crystal  space group  functional  remark  result
monoclinic Cu$_{2}$ZnSiTe$_{3}$S  Cm  DFT (r2SCAN)  signs depend on the cell's orientation  42 component of the linear electro-optic tensor r -5.77 pm/V; 23 component of the linear electro-optic tensor r -5.29 pm/V; 13 component of the linear electro-optic tensor r 2.86 pm/V; 51 component of the linear electro-optic tensor r 1.95 pm/V; 33 component of the linear electro-optic tensor r -1.86 pm/V; 53 component of the linear electro-optic tensor r 1.60 pm/V
trigonal MgInAlF$_{6}$  P312  DFT (r2SCAN)  signs depend on the cell's orientation  22 component of the linear electro-optic tensor r -0.70 pm/V; 41 component of the linear electro-optic tensor r 0.06 pm/V
Hg(IO3)2  P21  r2SCAN and r2SCAN+rVV10  signs depend on the cell's orientation  41 component of the linear electro-optic tensor r 1.14 pm/V; 63 component of the linear electro-optic tensor r -0.47 pm/V
triclinic Sn$_{2}$B$_{2}$O$_{5}$  P1  DFT (r2SCAN)  signs depend on the cell's orientation  41 component of the linear electro-optic tensor r 0.47 pm/V; 42 component of the linear electro-optic tensor r -0.46 pm/V; 63 component of the linear electro-optic tensor r 0.37 pm/V; 33 component of the linear electro-optic tensor r 0.33 pm/V; 43 component of the linear electro-optic tensor r 0.31 pm/V; 62 component of the linear electro-optic tensor r -0.19 pm/V
orthorhombic Ba$_{5}$(BO$_{3}$)$_{3}$(CN)  C222$_{1}$  DFT (r2SCAN)  signs depend on the cell's orientation  63 component of the linear electro-optic tensor r 0.49 pm/V; 52 component of the linear electro-optic tensor r 0.18 pm/V; 41 component of the linear electro-optic tensor r 0.01 pm/V
monoclinic Al$_{2}$Se$_{3}$  Cc  DFT (r2SCAN)  signs depend on the cell's orientation  33 component of the linear electro-optic tensor r 1.65 pm/V; 13 component of the linear electro-optic tensor r -1.64 pm/V; 51 component of the linear electro-optic tensor r -0.84 pm/V; 42 component of the linear electro-optic tensor r -0.72 pm/V; 23 component of the linear electro-optic tensor r -0.49 pm/V; 53 component of the linear electro-optic tensor r 0.42 pm/V
monoclinic Ga$_{3}$AlN$_{4}$  Pm  DFT (r2SCAN)  signs depend on the cell's orientation  42 component of the linear electro-optic tensor r -0.14 pm/V; 23 component of the linear electro-optic tensor r -0.10 pm/V; 13 component of the linear electro-optic tensor r 0.02 pm/V; 51 component of the linear electro-optic tensor r 0.02 pm/V
Hf2(PO4)2(SO4)  Cc  DFT (r2SCAN)  signs depend on the cell's orientation  11 component of the linear electro-optic tensor r 0.91 pm/V; 62 component of the linear electro-optic tensor r 0.36 pm/V; 23 component of the linear electro-optic tensor r -0.35 pm/V; 51 component of the linear electro-optic tensor r 0.31 pm/V; 53 component of the linear electro-optic tensor r 0.23 pm/V; 13 component of the linear electro-optic tensor r 0.20 pm/V
tetragonal ZnGaAlTe$_{4}$  I$\bar{4}$  r2SCAN and r2SCAN+rVV10  signs depend on the cell's orientation  41 component of the linear electro-optic tensor r -4.42 pm/V; 63 component of the linear electro-optic tensor r -4.27 pm/V; 51 component of the linear electro-optic tensor r 0.76 pm/V; 13 component of the linear electro-optic tensor r 0.62 pm/V
triclinic Lu$_{3}$Y$_{5}$O$_{12}$  P1  DFT (r2SCAN)  signs depend on the cell's orientation  53 component of the linear electro-optic tensor r 0.05 pm/V; 33 component of the linear electro-optic tensor r -0.05 pm/V; 21 component of the linear electro-optic tensor r 0.05 pm/V; 12 component of the linear electro-optic tensor r 0.04 pm/V; 42 component of the linear electro-optic tensor r -0.04 pm/V; 41 component of the linear electro-optic tensor r 0.03 pm/V
rhombohedral YBiO$_{3}$  R3c  DFT (r2SCAN)  signs depend on the cell's orientation  33 component of the linear electro-optic tensor r -12.7 pm/V; 13 component of the linear electro-optic tensor r -11.7 pm/V; 51 component of the linear electro-optic tensor r -10.8 pm/V; 22 component of the linear electro-optic tensor r -6.20 pm/V
Cu3VSe4  P-43m  DFT (r2SCAN)  signs depend on the cell's orientation  41 component of the linear electro-optic tensor r 0.18 pm/V
monoclinic Ag$_{2}$CdSnS$_{4}$  Pc  r2SCAN and r2SCAN+rVV10  signs depend on the cell's orientation  11 component of the linear electro-optic tensor r -4.39 pm/V; 21 component of the linear electro-optic tensor r 2.29 pm/V; 62 component of the linear electro-optic tensor r 1.91 pm/V; 31 component of the linear electro-optic tensor r 1.89 pm/V; 53 component of the linear electro-optic tensor r 1.50 pm/V; 23 component of the linear electro-optic tensor r 1.07 pm/V
triclinic BaPd(IO$_{3}$)$_{4}$  P1  DFT (r2SCAN)  signs depend on the cell's orientation  33 component of the linear electro-optic tensor r 8.87 pm/V; 32 component of the linear electro-optic tensor r -3.56 pm/V; 11 component of the linear electro-optic tensor r -2.97 pm/V; 43 component of the linear electro-optic tensor r -2.78 pm/V; 21 component of the linear electro-optic tensor r -2.53 pm/V; 53 component of the linear electro-optic tensor r -2.44 pm/V
orthorhombic Zn$_{3}$MoN$_{4}$  Pmn2$_{1}$  DFT (r2SCAN)  signs depend on the cell's orientation  51 component of the linear electro-optic tensor r -1.95 pm/V; 13 component of the linear electro-optic tensor r -1.94 pm/V; 33 component of the linear electro-optic tensor r 1.90 pm/V; 23 component of the linear electro-optic tensor r -1.67 pm/V; 42 component of the linear electro-optic tensor r -1.46 pm/V
trigonal C$_{6}$H$_{15}$BrN$_{3}$NaO$_{3}$  P31c  r2SCAN and r2SCAN+rVV10  signs depend on the cell's orientation  51 component of the linear electro-optic tensor r -0.24 pm/V; 11 component of the linear electro-optic tensor r -0.19 pm/V; 33 component of the linear electro-optic tensor r -0.15 pm/V; 13 component of the linear electro-optic tensor r -0.13 pm/V
Ag2BeGeO4  I-4  DFT (r2SCAN)  signs depend on the cell's orientation  63 component of the linear electro-optic tensor r 4.92 pm/V; 41 component of the linear electro-optic tensor r 3.33 pm/V; 13 component of the linear electro-optic tensor r -1.92 pm/V; 51 component of the linear electro-optic tensor r -1.06 pm/V
Ag2HfF6  P-62m  DFT (r2SCAN)  signs depend on the cell's orientation  11 component of the linear electro-optic tensor r 1.68 pm/V
monoclinic Zn$_{3}$TeSe$_{2}$  Cc  r2SCAN and r2SCAN+rVV10  signs depend on the cell's orientation  33 component of the linear electro-optic tensor r 3.13 pm/V; 21 component of the linear electro-optic tensor r 2.19 pm/V; 62 component of the linear electro-optic tensor r 2.19 pm/V; 11 component of the linear electro-optic tensor r -2.17 pm/V; 42 component of the linear electro-optic tensor r -1.56 pm/V; 23 component of the linear electro-optic tensor r -1.54 pm/V
tetragonal La$_{2}$SeSF$_{2}$  P4mm  DFT (r2SCAN)  signs depend on the cell's orientation  13 component of the linear electro-optic tensor r -0.90 pm/V; 33 component of the linear electro-optic tensor r 0.75 pm/V; 51 component of the linear electro-optic tensor r -0.35 pm/V
chalcopyrite BeSnAs$_{2}$  -  DFT (r2SCAN)  signs depend on the cell's orientation  63 component of the linear electro-optic tensor r -1.37 pm/V; 41 component of the linear electro-optic tensor r -0.81 pm/V
orthorhombic WMoS$_{4}$  Amm2  r2SCAN and r2SCAN+rVV10  signs depend on the cell's orientation  13 component of the linear electro-optic tensor r -0.38 pm/V; 51 component of the linear electro-optic tensor r -0.38 pm/V; 33 component of the linear electro-optic tensor r 0.32 pm/V; 23 component of the linear electro-optic tensor r 0.30 pm/V; 42 component of the linear electro-optic tensor r 0.11 pm/V
orthorhombic Ba$_{2}$OS  Pmn2$_{1}$  r2SCAN and r2SCAN+rVV10  signs depend on the cell's orientation  33 component of the linear electro-optic tensor r 6.09 pm/V; 51 component of the linear electro-optic tensor r -5.54 pm/V; 42 component of the linear electro-optic tensor r -3.93 pm/V; 13 component of the linear electro-optic tensor r -3.75 pm/V; 23 component of the linear electro-optic tensor r -2.38 pm/V
monoclinic GeO$_{2}$  C2  DFT (r2SCAN)  signs depend on the cell's orientation  63 component of the linear electro-optic tensor r 0.38 pm/V; 52 component of the linear electro-optic tensor r 0.20 pm/V
rhombohedral Ge$_{2}$SeS  R3m  r2SCAN and r2SCAN+rVV10  signs depend on the cell's orientation  33 component of the linear electro-optic tensor r 8.77 pm/V; 51 component of the linear electro-optic tensor r 2.12 pm/V; 22 component of the linear electro-optic tensor r -1.37 pm/V; 13 component of the linear electro-optic tensor r 0.72 pm/V
monoclinic IrSiS  P2$_{1}$  DFT (r2SCAN)  signs depend on the cell's orientation  41 component of the linear electro-optic tensor r -0.07 pm/V; 52 component of the linear electro-optic tensor r 0.01 pm/V
tetragonal AgGaGeSe$_{4}$  I$\bar{4}$  r2SCAN and r2SCAN+rVV10  signs depend on the cell's orientation  41 component of the linear electro-optic tensor r -5.27 pm/V; 63 component of the linear electro-optic tensor r -4.24 pm/V; 51 component of the linear electro-optic tensor r 1.48 pm/V; 13 component of the linear electro-optic tensor r 1.29 pm/V
monoclinic CsNa$_{2}$Be$_{6}$(BO$_{3}$)$_{5}$  C2  DFT (r2SCAN)  signs depend on the cell's orientation  41 component of the linear electro-optic tensor r 0.13 pm/V; 12 component of the linear electro-optic tensor r -0.07 pm/V